First-principles data

crystal, space group, functional, result
ordered In0.625Ga0.375Sb, I-4m2, PBEsol, unit-cell volume (32 atoms) 1035 Å³
Ta5W, Cmmm, r²SCAN+SOC, unit-cell volume (12 atoms) 211.6 Å³; volume per atom 17.64 Å³
InGa4Al, C2/m, PBEsol, unit-cell volume (Z = 2) 233.1 Å³
Zr2BeB3, P-6m2, r²SCAN, unit-cell volume (6 atoms) 65.70 Å³
Sc3PbB, Pm-3m, r²SCAN+rVV10, unit-cell volume (Z = 1) 101.0 Å³; volume per atom 20.20 Å³
Hf2Cu, I4/mcm, r²SCAN, unit-cell volume (Z = 4) 220.2 Å³
Cu2ZnGa2S5, Cm, MACE-MPA-0+D3(BJ) (machine-learned potential), unit-cell volume (Z = 2) 374.6 Å³
NiAl2Cu5, Pmmm, r²SCAN, unit-cell volume 95.92 Å³; number of formula units Z 1